Crystal; Space group; Method; Remark; Result
hexagonal Al1 B3 N4; P-6m2; rev-vdW-DF2; -; "unit-cell volume 161.5 Å³; number of atoms in the cell 16; volume per atom 10.09 Å³"
monoclinic Cr1 P4 Ti3; P2/m; PET-OMat-S (machine-learned potential); not the ground state; "volume of the unit cell 122.4 Å³; number of atoms in the cell 8"
C54 TiGe2; Fddd; PET-OMat-S (machine-learned potential); -; unit cell volume (24 atoms) 388.6 Å³
rhombohedral Fe3 Y1; R-3m; SevenNet-0 (machine-learned potential); -; "conventional cell volume (hexagonal axes) 551.4 Å³; number of atoms in the cell 36"